First-principles data

| Crystal | Symmetry | System | Theory | Result |
|---|---|---|---|---|
| tetragonal EuP2Rh2 | I4/mmm, no. 139 | - | r2SCAN meta-GGA | maximum ρλ over the transport axes 21.7 ×10⁻¹⁶ Ω m² |
| tetragonal BrClFr | I4/mmm, no. 139 | - | r2SCAN + SOC | r2SCAN+SOC band gap 2.63 eV |
| monoclinic Ga2La8Ni | C2/m, no. 12 | - | r2SCAN meta-GGA | n(La 5d) per atom summed over filled states 2.3; normalized first moment of the occupied La 5d projected density of states about E_F -1.32 eV; n(La 4f) per atom summed over filled states 0.1; normalized first moment of the occupied La 4f projected density of states about E_F -0.97 eV; n(Ni 3d) per atom summed over filled states 8.8; normalized first moment of the occupied Ni 3d projected density of states about E_F -1.94 eV |
| TaNbO4 | P21 | - | r2SCAN meta-GGA | formation energy from the elements -2.83 eV atom⁻¹ |
| tetragonal Au4CeZn2 | I4/mmm, no. 139 | - | DFT (PBEsol) | density of states within about 0.4 eV of the Fermi energy 1.474 states/eV per atom; spin polarization near the Fermi level 38.26 %; largest local magnetic moment (spin contribution) 0.478 Bohr magnetons |
| RbTaBr6 | F-43m | - | r2SCAN+rVV10 | Ta–Br nearest-neighbor distance 2.52 angstrom; Rb–Br nearest-neighbor distance 3.69 angstrom |
| monoclinic F6FeInV | C2, no. 5 | - | r2SCAN+U | energy above the hull (EAH) 59 meV/atom; theoretical density 3.73 g cm⁻³ |
| hexagonal Am3CuGeS7 | P63, no. 173 | - | r2SCAN meta-GGA | mean Bader charge on copper atoms 0.44 e; mean Bader charge on americium atoms 1.76 e; mean Bader charge on germanium atoms 1.43 e; mean Bader charge on sulfur atoms -1.02 e |
| triclinic C14H11N5 | P-1, no. 2 | - | r2SCAN+rVV10 | n(C 2p) per atom summed over filled states 2.7; occupied C 2p band centre relative to the VBM -4.79 eV; n(H 1s) per atom summed over filled states 0.7; occupied H 1s band centre relative to the VBM -5.28 eV; n(N 2p) per atom summed over filled states 3.6; occupied N 2p band centre relative to the VBM -3.57 eV |
| Li5Mn3Cr2O10 | P-1 | - | r2SCAN+U | VB1–VB2 splitting in the spin channel of the VBM 0.00 eV |
| Fe2Co2Ge | R-3m | (10-11) surface, ending in half a plane of Ge over Fe | r2SCAN meta-GGA | site-projected magnetic moment of the outermost Fe atoms 3.12 Bohr magnetons; site-projected magnetic moment of the outermost Co atoms 1.79 Bohr magnetons |
| orthorhombic Ba2InLaS5 | Cmc21, no. 36 | absolute temperature 600 K | r2SCAN+rVV10 | lattice thermal conductivity (k_L) 0.73 W/m·K; lattice thermal conductivity κ_pure of isotopically pure material 0.73 W/m·K; phonon thermal conductivity for a grain size of 100 nm 0.66 W/m·K; lattice component of thermal diffusivity 0.49 mm²/s; volumetric specific heat at constant volume 1.48 MJ/(m³ K); heat-capacity-weighted mean anharmonic linewidth relative to frequency (%) 6.6 |
| triclinic C8H8ClN3S | P-1, no. 2 | - | r2SCAN+rVV10 | VB1–VB2 splitting 0.02 eV |
| hexagonal CsRbSe4Y2 | P-6m2, no. 187 | - | r2SCAN meta-GGA | formation energy from the elements -2.04 eV atom⁻¹ |
| rhombohedral LaNiO3 | R-3c, no. 167 | - | r2SCAN+U | unscreened Drude plasma energy 2.58 eV; ħω of the lowest plasmon 10.79 eV; solar absorptance of an opaque sample 70 %; visible light transmission (VLT) through a 10 nm film 74 %; hyperbolic bandwidth 0.00 eV; average imaginary part of the interband relative permittivity (800–2500 nm) 6.8 |
| V2B3 (010) [Cmcm] on a BaNb4O6 (001) [P4/mmm] substrate | - | - | r2SCAN+rVV10 | separation work 4.61 J m⁻²; shortest distance across the interface 1.99 angstrom; interfacial contact potential 1.08 eV |
| trigonal ordered Ga0.5Al0.5N | P3m1, no. 156 | nitrogen on the aluminum site | r2SCAN with HSE06 band edges | ZPL (e⁻ capture at q = +1) 2.28 eV; d_FC (electron capture, initial charge state +1) 0.77 eV; mean energy of the phonons coupled to electron capture by a center of charge +1 59 meV; classical electron capture barrier for charge state +1 0.74 eV; emission peak energy for radiative electron capture in charge state +1 1.51 eV; full width at half maximum of the emission band at room temperature for electron capture at charge +1 0.56 eV |
| tetragonal HfNSc2Zn | P4/mmm, no. 123 | - | r2SCAN meta-GGA | calculated band gap with SOC 0.00 eV |
| monoclinic Cu2Mg8Ni | C2/m, no. 12 | - | r2SCAN meta-GGA | Fermi-level DOS projected onto Ni 3d orbitals (per eV per Ni atom) 0.50; Fermi-level DOS projected onto Cu 3d orbitals (per eV per Cu atom) 0.040 |
| monoclinic Ca3Ga2Sb4 | C2/c, no. 15 | - | r2SCAN+SOC | atomic volume 29.8 Å^3/atom |
| orthorhombic BaCaF6Zn | Imma, no. 74 | - | r2SCAN meta-GGA | ε_∞ 2.32; ionic dielectric constant 11.9; n 1.52; n_max − n_min 0.032; normal-incidence reflectivity from ε_∞ 0.043; electronic polarizability volume 9.60 Å³ per formula unit |
| monoclinic Ni2PdY8 | C2/m, no. 12 | - | r2SCAN meta-GGA | Y–Ni nearest-neighbor distance 2.67 angstrom; Y–Pd nearest-neighbor distance 2.99 angstrom |
| Ga0.875Cu0.125N | P63mc, no. 186 | configurationally random alloy | r2SCAN meta-GGA | atomic volume 11.4 Å^3/atom |
| monoclinic Se3Sn | P21/m, no. 11 | absolute temperature 300 K | r2SCAN+rVV10 | a-axis κ_ph within one 100 nm crystallite 0.89 W/m·K; κ_L along b in a single 100 nm grain 0.99 W/m·K; lattice thermal conductivity along the c axis within a single 100 nm grain 0.59 W/m·K |